crystal	space group	theory	frequency-pressure slope of the highest phonon mode [cm-1/GPa]	Grüneisen parameter of the highest-frequency mode	minimum mode Grüneisen parameter γ_min (ω ≥ 50 cm-1)	B0 [GPa]
6H-perovskite Ba₃CoSb₂O₉	-	r²SCAN+U	7.6	1.16	0.37	114
monoclinic Ca₆Cu₂Sn₇	C2/m, No. 12	DFT (r2SCAN)	6.0	1.47	1.1	48